{"compound": "tetragonal Pt4Ni4Mn", "space_group": "I4/mmm", "method": "DFT-r2SCAN", "mean atomic volume [Å³ per atom]": 13.2}
{"compound": "tetragonal AlZnCu2", "space_group": "P4/mmm", "method": "DFT-r2SCAN", "λ_dip (reflectance) [nm]": 740, "dip reflectance [%]": 45}